YSc2N3 (space group I4/mmm) by PBEsol -> cell volume V (Z = 2) 147.6 Å³, volume per atom 12.30 Å³